First-principles data

the orthorhombic CdCa₂Sb₂(010) surface (Cmc2₁) (film 8.6 angstroms in thickness) was studied in HSE12+SOC (remark: doubtful: it includes the strain energy of another functional's geometry), where its surface energy γ equals 0.59 J/m^2.